Computed values

Au2SiS3 (Cc) | r2SCAN+rVV10 | unit cell volume: 501.7 Å³ | number of formula units Z: 4 | volume per atom: 20.91 Å³